Computed values

r2SCAN predicts that FePd4Au (Pmmm) has an energy above the convex hull of 27 meV/atom, a cohesive energy (E_coh) of 4.20 eV/atom, a total density of states (TDOS) at EF of 0.53 per eV per atom, a γ_bare of 7.44 mJ/(mol K²), a density of 12.52 g/cm3 and a formation energy with SOC of -0.123 eV/atom.
r2SCAN predicts that Hf2ZrAgN (P4/mmm) has an energy above the convex hull of 82 meV/atom, a cohesive energy (E_coh) of 6.00 eV/atom, a total density of states (TDOS) at EF of 0.43 per eV per atom, a γ_bare of 5.05 mJ/(mol K²), a density of 10.93 g/cm3 and a formation energy with SOC of -0.787 eV/atom.
r2SCAN predicts that Nb2CoSi2 (Immm) has an energy above the convex hull of 0.0 meV/atom, a cohesive energy (E_coh) of 6.07 eV/atom, a total density of states (TDOS) at EF of 0.56 per eV per atom, a γ_bare of 6.65 mJ/(mol K²) and a density of 7.12 g/cm3.
r2SCAN predicts that SrRh12B6 (R-3m) has an energy above the convex hull of 15 meV/atom, a cohesive energy (E_coh) of 5.87 eV/atom, a total density of states (TDOS) at EF of 0.77 per eV per atom, a γ_bare of 34.6 mJ/(mol K²) and a density of 9.58 g/cm3.
r2SCAN predicts that Pd2HfGa (P63/mmc) has an energy above the convex hull of 15 meV/atom, a cohesive energy (E_coh) of 5.11 eV/atom, a total density of states (TDOS) at EF of 0.54 per eV per atom, a γ_bare of 5.04 mJ/(mol K²), a density of 11.38 g/cm3 and a formation energy with SOC of -0.763 eV/atom.
r2SCAN gives Ba2CuGa5 (Cmcm) an energy above the convex hull of 97 meV/atom, a cohesive energy (E_coh) of 3.16 eV/atom, a total density of states (TDOS) at EF of 0.39 per eV per atom, a γ_bare of 7.36 mJ/(mol K²) and a density of 5.71 g/cm3.
r2SCAN predicts that Ca5Al2 (R-3m) has an energy above the convex hull of 26 meV/atom, a cohesive energy (E_coh) of 2.68 eV/atom, a total density of states (TDOS) at EF of 0.27 per eV per atom, a γ_bare of 4.48 mJ/(mol K²) and a density of 1.88 g/cm3.
r2SCAN predicts that MgRh3B (P63/mmc) has an energy above the convex hull of 66 meV/atom, a cohesive energy (E_coh) of 5.24 eV/atom, a total density of states (TDOS) at EF of 0.82 per eV per atom, a γ_bare of 9.65 mJ/(mol K²) and a density of 8.63 g/cm3.
r2SCAN predicts that Hf2Ni9Ge (P4/mmm) has an energy above the convex hull of 19 meV/atom, a cohesive energy (E_coh) of 5.27 eV/atom, a total density of states (TDOS) at EF of 0.15 per eV per atom, a γ_bare of 4.2 mJ/(mol K²), a density of 10.99 g/cm3 and a formation energy with SOC of -0.401 eV/atom.
r2SCAN gives La2Al3 (Cmce) an energy above the convex hull of 40 meV/atom, a cohesive energy (E_coh) of 4.20 eV/atom, a total density of states (TDOS) at EF of 0.69 per eV per atom, a γ_bare of 8.10 mJ/(mol K²) and a density of 4.64 g/cm3.
r2SCAN predicts that Fe2Rh3 (P-3m1) has an energy above the convex hull of 126 meV/atom, a cohesive energy (E_coh) of 5.19 eV/atom, a total density of states (TDOS) at EF of 0.79 per eV per atom, a γ_bare of 9.30 mJ/(mol K²) and a density of 10.3 g/cm3.
r2SCAN+rVV10 predicts that Bi3Te2Se (P-3m1) has an energy above the convex hull of 26 meV/atom, a cohesive energy (E_coh) of 2.82 eV/atom, a total density of states (TDOS) at EF of 0.019 per eV per atom, a γ_bare of 0.24 mJ/(mol K²), a density of 8.01 g/cm3 and a formation energy with SOC of -0.201 eV/atom.
r2SCAN gives Zr3Ni6Ga2 (Im-3m) an energy above the convex hull of 25 meV/atom, a cohesive energy (E_coh) of 5.15 eV/atom, a total density of states (TDOS) at EF of 0.85 per eV per atom, a γ_bare of 22.1 mJ/(mol K²) and a density of 8.19 g/cm3.
r2SCAN predicts that La2CoPt3Ge4 (P-4m2) has an energy above the convex hull of 1 meV/atom, a cohesive energy (E_coh) of 5.44 eV/atom, a total density of states (TDOS) at EF of 0.45 per eV per atom, a γ_bare of 10.5 mJ/(mol K²), a density of 10.56 g/cm3 and a formation energy with SOC of -0.917 eV/atom.
r2SCAN predicts that Rb3Li2GaF9 (P-3m1) has an energy above the convex hull of 44 meV/atom, a cohesive energy (E_coh) of 3.93 eV/atom, a total density of states (TDOS) at EF of 0.23 per eV per atom, a γ_bare of 8.1 mJ/(mol K²) and a density of 4.18 g/cm3.
r2SCAN predicts that Y2ScPt4Ga3 (P-4m2) has an energy above the convex hull of 75 meV/atom, a cohesive energy (E_coh) of 5.45 eV/atom, a total density of states (TDOS) at EF of 0.56 per eV per atom, a γ_bare of 13.2 mJ/(mol K²), a density of 10.66 g/cm3 and a formation energy with SOC of -1.082 eV/atom.
r2SCAN gives Nb5Sb4 (I4/m) an energy above the convex hull of 0.0 meV/atom, a cohesive energy (E_coh) of 5.07 eV/atom, a total density of states (TDOS) at EF of 0.46 per eV per atom, a γ_bare of 9.72 mJ/(mol K²), a density of 8.18 g/cm3 and a formation energy with SOC of -0.367 eV/atom. Experiment gives it a density of 8.17 g/cm³.
r2SCAN+rVV10 predicts that AuBrF (Imma) has an energy above the convex hull of 71 meV/atom, a cohesive energy (E_coh) of 2.61 eV/atom, a total density of states (TDOS) at EF of 0.18 per eV per atom, a γ_bare of 1.29 mJ/(mol K²), a density of 6.86 g/cm3 and a formation energy with SOC of -0.543 eV/atom.
r2SCAN predicts that ScHfZrAl (Pmmm) has an energy above the convex hull of 63 meV/atom, a cohesive energy (E_coh) of 5.15 eV/atom, a total density of states (TDOS) at EF of 0.89 per eV per atom, a γ_bare of 8.40 mJ/(mol K²), a density of 6.86 g/cm3 and a formation energy with SOC of -0.237 eV/atom.
r2SCAN predicts that Au3In4 (C2/m) has an energy above the convex hull of 1 meV/atom, a cohesive energy (E_coh) of 3.13 eV/atom, a total density of states (TDOS) at EF of 0.36 per eV per atom, a γ_bare of 5.88 mJ/(mol K²), a density of 10.87 g/cm3 and a formation energy with SOC of -0.310 eV/atom.
r2SCAN predicts that Mg5Bi (Cmmm) has an energy above the convex hull of 74 meV/atom, a cohesive energy (E_coh) of 1.87 eV/atom, a total density of states (TDOS) at EF of 0.39 per eV per atom, a γ_bare of 5.52 mJ/(mol K²), a density of 3.87 g/cm3 and a formation energy with SOC of -0.045 eV/atom.
r2SCAN predicts that La2Pd6Al (R-3m) has an energy above the convex hull of 0.0 meV/atom, a cohesive energy (E_coh) of 4.90 eV/atom, a total density of states (TDOS) at EF of 0.36 per eV per atom, a γ_bare of 7.56 mJ/(mol K²) and a density of 9.12 g/cm3.
r2SCAN gives Y5Co2Ag2 (P-1) an energy above the convex hull of 62 meV/atom, a cohesive energy (E_coh) of 4.11 eV/atom, a total density of states (TDOS) at EF of 0.82 per eV per atom, a γ_bare of 17.37 mJ/(mol K²) and a density of 6.10 g/cm3.
r2SCAN predicts that Cu2ZrSn (P63/mmc) has an energy above the convex hull of 15 meV/atom, a cohesive energy (E_coh) of 4.49 eV/atom, a total density of states (TDOS) at EF of 0.17 per eV per atom, a γ_bare of 1.60 mJ/(mol K²), a density of 8.31 g/cm3 and a formation energy with SOC of -0.309 eV/atom.